[DFT (r2SCAN)] Ba₅In₂Al₂IrO₁₃Cl(11-20) [P6₃/mmc], top layer 4 O, then Ba₅In₂Al₂IrO₅Cl, from the bulk band edges: surface ionization energy = 5.4 eV
[r²SCAN+rVV10] K2PdP2 [Cmcm], (110) surface, ending in K over P, from the bulk band edges: surface ionization energy = 1.8 eV